Calculated properties

Formula, Space group, Theory, Result
pyroxene-type GaBiO3, -, r2SCAN, volume of the unit cell (20 atoms) 278.4 Å³
Mo2WH3, Cmcm, LDA, volume of the unit cell (Z = 4) 204.7 Å³
CoMnV2Sb2, #160, r2SCAN, "unit cell volume (hexagonal axes, 18 atoms) 289.3 Å³"
Zn2HgAg2, #166, r2SCAN+rVV10, cell volume V (hexagonal axes) 252.0 Å³; number of atoms in the cell 15
palladium iodate (Pd(IO3)2), #61, vdW-DF-cx, conventional cell volume 512.3 Å³; number of formula units Z 4
Pb4ZrHf, #2, PBEsol, unit-cell volume 294.5 Å³; number of formula units Z 2; volume per atom 24.54 Å³
LiPt7, #225, PBEsol, unit-cell volume (32 atoms) 465.8 Å³
PuMnNa2Se4, #10, r2SCAN, unit cell volume (Z = 1) 194.7 Å³
Sc2SbSe, #59, PBEsol, cell volume V 179.9 Å³; number of atoms in the cell 8
ZnAgAu2, #123, WC, unit cell volume 65.04 Å³; number of formula units Z 1; volume per atom 16.26 Å³
AgScTe2, #164, r2SCAN, cell volume 106.1 Å³; number of atoms in the cell 4
BiPd4Ba2As3, #115, r2SCAN, unit cell volume (10 atoms) 223.6 Å³; volume per atom 22.36 Å³
NaNbBr3Cl5, P1, optB86b-vdW, volume of the conventional unit cell 281.3 Å³; number of atoms in the cell 10
AlInMnO4, #74, PBE+U, cell volume (Z = 4) 333.8 Å³
InAl2BN4, Pm, SevenNet-0 (machine-learned potential), conventional cell volume (Z = 1) 85.67 Å³
Mo5B3, #140, PBE, unit-cell volume 379.2 Å³; number of atoms in the cell 32
(C4H8O2)(Cl2), C2/m, revPBE+D3, conventional cell volume (Z = 2) 335.4 Å³
Na3SbBO7P, #11, r2SCAN, unit cell volume (26 atoms) 342.2 Å³
SnCu5Ni6, #65, r2SCAN, unit cell volume 277.2 Å³; number of atoms in the cell 24
PbTiK8O8, #1, AM05, unit cell volume 359.3 Å³; number of formula units Z 1; volume per atom 19.96 Å³
VTa16Mg7O48, #69, HSE06, cell volume 3286 Å³; number of formula units Z 4; volume per atom 11.41 Å³
Cu6SrF8, #148, PBEsol, "cell volume (hexagonal axes, Z = 3) 551.3 Å³; volume per atom 12.25 Å³"
BiCs2F5, #63, r2SCAN, unit cell volume 701.8 Å³; number of atoms in the cell 32; volume per atom 21.93 Å³
B3As2N, #156, r2SCAN, unit-cell volume 67.25 Å³; number of formula units Z 1
ordered Mo0.75W0.25Pt2, #12, EAM (force field), volume of the conventional unit cell (24 atoms) 373.6 Å³
Mn2CoS2Br2, #115, r2SCAN+rVV10, cell volume V (7 atoms) 165.7 Å³
TaCuCs2Se4, #1, r2SCAN+rVV10, unit cell volume 1080 Å³; number of atoms in the cell 32; volume per atom 33.74 Å³
BSeS, #2, HSE06+D3, conventional cell volume 148.8 Å³; number of formula units Z 2
TlCsSe2, #15, r2SCAN, unit-cell volume (Z = 4) 632.6 Å³; volume per atom 39.54 Å³
ordered Cd0.5Zn0.5O, #156, PBEsol, unit-cell volume 55.48 Å³; number of atoms in the cell 4; volume per atom 13.87 Å³
Ti2Se3, C2/c, r2SCAN, volume of the unit cell 410.8 Å³; number of atoms in the cell 20
diamond cubic silicon, #227, revPBE, unit-cell volume 164.5 Å³; number of atoms in the cell 8